crystal & space group & method & result \\
\hline
YPt$_2$Cu$_3$ & Imm2 & HSE & unit cell volume 191.7 Å³; number of atoms in the cell 12 \\
Rb$_2$Te$_2$ & P-62m & r²SCAN+D3 & conventional cell volume (12 atoms) 561.6 Å³ \\
CaNiO$_3$ & Pm-3m & r²SCAN & unit cell volume 51.25 Å³; number of atoms in the cell 5 \\
NiPtAl2 & P4/mmm & rVV10 & volume of the unit cell (4 atoms) 54.95 Å³ \\
cubic K$_2$LiAlH$_6$ & - & GGA-PBEsol & cell volume V 456.0 Å³; number of formula units Z 4 \\
OsGa & Pm-3m & r²SCAN & volume of the conventional unit cell (Z = 1) 27.50 Å³ \\
HoPdSi & Pnma & GGA-PBE & unit cell volume (12 atoms) 224.6 Å³ \\
Ti$_5$Al & Cmmm & PET-MAD-S 1.6 (machine-learned potential) & unit cell volume 203.1 Å³; number of formula units Z 2; volume per atom 16.92 Å³ \\